First-principles data

* ordered Mg$_{0.5}$Zn$_{0.5}$O (P4/mmm), +3% uniaxial strain along [110]: r2SCAN (remark: doubtful: two programs disagree under PBEsol) lattice thermal conductivity in the c direction at 300 K 14.06 W/m-K